{"formula": "PbZrO3", "sg": "P2_1/m", "case": "under uniaxial strain of +2.4% in the [010] direction", "xc": "HSE06 hybrid DFT", "longest distance from Pb to its first shell of neighbours [Å]": 2.338, "mean transverse strain [%]": -0.533}